r2SCAN predicts that Li2MgH4 [Pbam] has a formation enthalpy of -0.36 eV/atom.

DD-RSH-CAM gives interstitial Bi in CaBi2O4 [C2/c] an E(3+/2+) - E_VBM of 2.84 eV, an E_CBM - E(3+/2+) of 1.73 eV, an E(-/3-) - E_VBM of 3.90 eV and an E_CBM - E(-/3-) of 0.67 eV.

r2SCAN gives the (011) surface of Ag2W2O7 [P-1] (Ag termination above O, from the bulk band edges) a surface electron affinity of 3.69 eV.

r2SCAN gives Sr6PdZn5 [Cmmm] a hyperbolic window width of 0.00 eV and an average interband ε₂ between 800 and 2500 nm of 21.

HSE06 gives lead on the indium site in InGaZnO4 glass (mean value for the sites sampled) (remark: this method missed its lab check; a learned potential made the glass; often inside a band) a vertical charge transition level above the VBM, charge 0 to -1 of 2.79 eV and a vertical trap depth below the conduction band edge for q = 0 → -1 of -0.10 eV.

MACE-MPA-0 (machine-learned potential) predicts that Hf4GaC3 [P63/mmc] has a volume of 14.4 Å3/atom.

r2SCAN gives Lu2Sc3S6 [C2/m] an ε_2^inter(3 eV) of 1.1 and an ε_2^inter(5 eV) of 6.5.

M08-HX predicts that In4Al2Sb3As3 [P-4m2] (+1.2% biaxial strain parallel to (001)) has a computed smallest direct gap of 2.606 eV and an optical transition energy (median) of 6.295 eV.

r2SCAN predicts that Tb3InN [Pm-3m] has a Tb 5d PDOS per atom integrated over occupied states of 1.9, an occupied Tb 5d band center relative to the Fermi level of -2.31 eV, an In 5s PDOS per atom integrated over occupied states of 1.1, an occupied In 5s band center relative to the Fermi level of -5.96 eV, an In 5p PDOS per atom integrated over occupied states of 2.5 and an occupied In 5p band center relative to the Fermi level of -1.80 eV.

r2SCAN gives NiPd3Zn [C2/m] a Ni–Ni nearest-neighbor distance of 2.44 Å, a shortest Ni–Pd bond length of 2.54 Å and a shortest Pd–Zn bond length of 2.58 Å.

r2SCAN+rVV10 gives La2PtO4 [I4/mmm] a shear modulus G of 69 GPa and a modulus of elasticity in tension of 178 GPa.

r2SCAN+rVV10 predicts that Sr2SnTe3 [Immm] has a hole effective mass along the b axis of 0.13 m0, an effective hole mass parallel to a of 3.6 m0 and a hole mass parallel to the c-axis of 4.1 m0.

r2SCAN gives Y3InC3 [Pmma] an average partial charge on yttrium by Bader partitioning of 1.74 e, an average partial charge on indium by Bader partitioning of -0.82 e and an average partial charge on carbon by Bader partitioning of -1.47 e.

r2SCAN gives La2Pd3ZnP4 [P-4m2] a magnitude of C_Q(Zn) of 1.96 MHz and a highest nuclear quadrupole resonance frequency of zinc of 0.589 MHz.

r2SCAN+rVV10 predicts that cubic titanium nitride (100) on rhombohedral KPrS2 (10-14) (remark: this method failed a lab check: work of separation) has a W_sep of 0.593 J/m^2.

r2SCAN predicts that CoPt2 [P-3m1] has an ε_2^inter(3 eV) of 15 and an ε_2^inter(5 eV) of 5.6.

r2SCAN predicts that In2AsS [P4/mmm] has a net magnetization of 0.00 μB per atom.

r2SCAN predicts that La2AuO2 [I4/mmm] has a lightness (L*) of 46, a CIELAB a* of 3, a color parameter b* of -8 and a C*_ab of 9.

r2SCAN predicts that Mn5Ru [C2/m] has a formation enthalpy of -0.10 eV/atom.

r2SCAN gives Y3RhPt2In3 [P-62m] a 4d-projected local density of states at the Fermi level per eV per yttrium atom of 1.04, a 4d-projected local density of states at the Fermi level per eV per rhodium atom of 0.58, a 5d-projected local density of states at the Fermi level per eV per platinum atom of 0.20, a 5s-projected local density of states at the Fermi level per eV per indium atom of 0.028 and a 5p-projected local density of states at the Fermi level per eV per indium atom of 0.76.

r2SCAN+rVV10 with HSE06 band edges gives fluorine on the tellurium site in Mg2CdZn2Te5 [I-4m2] (Wyckoff 4f, x = 0, y = 0.5, z = 0.65, most favourable chemical potentials for this defect) a ΔE_f(q = +1) with the Fermi energy at the VBM of 0.44 eV, a ΔE_f(q = -1) with the Fermi energy at the VBM of 3.74 eV, a ΔE_f(q = -2) with the Fermi energy at the VBM of 6.55 eV and a ΔE_f(q = -3) with the Fermi energy at the VBM of 8.97 eV.

r2SCAN with HSE06 band edges predicts that carbon on the phosphorus site in ZnSnP14 [Pnma] (Wyckoff position 8d at (0.02, 0.58, 0.85)) has a no. of unpaired e⁻ (charge 0) of 1 and a no. of unpaired e⁻ (charge -1) of 0.00.

r2SCAN gives Fe8Al3 [R-3m] a largest atomic magnetic moment of 2.65 μB, a net magnetization of 1.70 T, an absolute spin polarisation at the Fermi level of 52 % and an energy by which FM order is favored over the best competing order of 39 meV per magnetic atom.

r2SCAN gives YFe4B [P6/mmm] an optical absorption per unit volume of a small spherical particle in water between 400 and 700 nm of 15 μm²/μm³ and an optical absorption per unit volume of a small spherical particle in water between 700 and 1350 nm of 4.5 μm²/μm³.

r2SCAN+rVV10 predicts that Zr2SSe2Te [P3m1] (in the Ge2SSe2Te lattice) has a lowest optical-branch frequency at the BZ center (negative for an imaginary mode) of 28.06 cm⁻¹.

HSE06 predicts that Sc4Ag4AlGa3 [Imm2] has a formation enthalpy of -0.46 eV/atom.

r2SCAN gives SrAu2Sn [Pnma] a density of states at the Fermi level of 0.34 per eV per atom.

r2SCAN+U predicts that La3Ti3O8Se2 [P21/m] has an elastic tensor component C44 of 60.7 GPa, an elastic tensor component C55 of 48.7 GPa, an elastic tensor component C66 of 54.9 GPa, an elastic tensor component C15 of -11.2 GPa, an elastic tensor component C25 of -14.8 GPa and an elastic tensor component C35 of -18.2 GPa.

MACE-MPA-0 (machine-learned potential) gives K4NiPdSe4 [C2/m] a G_VRH of 12.85 GPa, a VRH Young's modulus of 32.95 GPa, a Voigt-Reuss-Hill Poisson ratio ν_VRH of 0.282, a polycrystalline P-wave velocity of 3.318 km s⁻¹, a v_t (polycrystal) of 1.828 km s⁻¹ and an elastic-constant Debye temperature T_D of 200.9 K.

rev-vdW-DF2 predicts that Sn2BiNbO6 [R3] (+1.5% [11-20] uniaxial strain) has a volume of 17.8 Å3/atom.

r2SCAN gives Tl2ScGaSe4 [P2/m] a formation enthalpy of -1.02 eV/atom.

r2SCAN with HSE06 band edges gives interstitial H in MgZn3Se4 [I-42m] (in the growth that favours it most) a ΔE_f(q = +1) with the Fermi energy at the VBM of 0.61 eV and a ΔE_f(q = -1) with the Fermi energy at the VBM of 4.00 eV.